Within HSE06, tetragonal HgPt$_2$S$_3$ (I$\bar{4}$m2) is found to have a net magnetic moment of 0.00 μB/formula unit.

Tl-2212 (TBCCO-2212) was studied in r2SCAN+U, where its net magnetic moment equals 0.00 μB/formula unit.

Within LDA, hexagonal PuRu$_2$ (P6$_3$/mmc) (remark: another spin order may be lower) is found to have a net magnetic moment of 4.13 μB/formula unit.

Within r²SCAN, K5V10O27F (Pm) is found to have a net magnetic moment of 0.00 μB/formula unit.